DFT results

When Ag3(O2)F2 [C2/m] is calculated with r²SCAN, the cell volume per atom is 13.6 Å3/atom.